DFT results

| Formula | Functional | Remark | Result |
|---|---|---|---|
| MoSe2/SnSb2Te4 van der Waals heterostructure | HSE06 with r²SCAN's spin-orbit shift | - | calculated band gap E_g of the bottom layer 0.585 eV; calculated band gap E_g of the top layer 1.79 eV |
| PtSe2/MgPSe3 van der Waals heterostructure | HSE06 with r²SCAN's spin-orbit shift | - | calculated band gap E_g of the bottom layer 3.04 eV; calculated band gap E_g of the top layer 1.74 eV |
| SnS2/CdI2 van der Waals heterostructure | HSE06 with r²SCAN's spin-orbit shift | - | calculated band gap E_g of the bottom layer 3.116 eV; calculated band gap E_g of the top layer 2.457 eV |
| Mo0.5W0.5Te2/PtSSe van der Waals heterostructure | HSE06 with r²SCAN's spin-orbit shift | - | calculated band gap E_g of the bottom layer 2.11 eV; calculated band gap E_g of the top layer 1.29 eV |
| GaS/WSSe van der Waals heterostructure | HSE06 with r²SCAN's spin-orbit shift | - | calculated band gap E_g of the bottom layer 1.904 eV; calculated band gap E_g of the top layer 3.297 eV |
| MoTeSe/Mo0.75W0.25Se2 van der Waals heterostructure | HSE06 with r²SCAN's spin-orbit shift | - | calculated band gap E_g of the bottom layer 1.78 eV; calculated band gap E_g of the top layer 1.59 eV |
| PtTeS/MoTeS van der Waals heterostructure | HSE06 with r²SCAN's spin-orbit shift | - | calculated band gap E_g of the bottom layer 1.49 eV; calculated band gap E_g of the top layer 1.23 eV |
| YOBr/ZrNBr van der Waals heterostructure | HSE06 with r²SCAN's spin-orbit shift | - | calculated band gap E_g of the bottom layer 2.58 eV; calculated band gap E_g of the top layer 5.89 eV |
| ZrSe2/WTeS van der Waals heterostructure | HSE06 with r²SCAN's spin-orbit shift | - | calculated band gap E_g of the bottom layer 1.649 eV; calculated band gap E_g of the top layer 1.075 eV |
| MoSe2/HfS3 van der Waals heterostructure | HSE06 with r²SCAN's spin-orbit shift | - | calculated band gap E_g of the bottom layer 1.94 eV; calculated band gap E_g of the top layer 1.79 eV |
| HfS2/SnSe van der Waals heterostructure | HSE06 with r²SCAN's spin-orbit shift | unreliable, as it has next to no gap | calculated band gap E_g of the bottom layer 1.510 eV; calculated band gap E_g of the top layer 2.007 eV |
| PtSTe/PtS2 van der Waals heterostructure | HSE06 with r²SCAN's spin-orbit shift | - | calculated band gap E_g of the bottom layer 2.62 eV; calculated band gap E_g of the top layer 1.23 eV |
| BiOCl/PtSTe van der Waals heterostructure | HSE06 with r²SCAN's spin-orbit shift | - | calculated band gap E_g of the bottom layer 1.23 eV; calculated band gap E_g of the top layer 3.51 eV |
| WSeTe/WSSe van der Waals heterostructure | HSE06 with r²SCAN's spin-orbit shift | - | calculated band gap E_g of the bottom layer 1.904 eV; calculated band gap E_g of the top layer 1.493 eV |
| BiBrTe on In2Se3-tet | HSE06 with r²SCAN's spin-orbit shift | - | calculated band gap E_g of the bottom layer 1.50 eV |
| MoSeTe/ZnPS3 van der Waals heterostructure | HSE06 with r²SCAN's spin-orbit shift | - | calculated band gap E_g of the bottom layer 3.430 eV; calculated band gap E_g of the top layer 1.592 eV |